Simulation summary

CdGa4P4S (R3m, no. 160) by r2SCAN+rVV10 => theoretical band gap 1.88 eV